Crystal, Space group, Theory, Result, lab value
HfTiC2, R-3m, r²SCAN, shear modulus 189 GPa; Young's modulus 453 GPa, -
Sb, Pm-3m, r²SCAN+rVV10, shear modulus 30.3 GPa; Young's modulus 78.4 GPa; Poisson ratio 0.29; density 6.97 g/cm³; hydrostatic bulk modulus 63.3 GPa; universal anisotropy index 2.8, "Sb (R-3m): shear modulus = 19.61 GPa (polycrystal, 298 K), Young's modulus = 77.5 GPa, bulk modulus = 38.3 GPa (298 K, isothermal); Sb (alpha (grey), rhombohedral, R-3m): density = 6.68 g/cm³ (298 K); Sb (rhombohedral, R-3m): Poisson's ratio = 0.33 (polycrystal, derived from measured elastic moduli)"
InSbS, Cm, r²SCAN+rVV10, shear modulus 20.4 GPa; Young's modulus 51.3 GPa; Poisson ratio 0.25; density 5.36 g/cm³; hydrostatic bulk modulus 31.8 GPa; universal anisotropy index 1.2, -
La3RhAu5In3, P3m1, r²SCAN, shear modulus 21 GPa; Young's modulus 57 GPa, -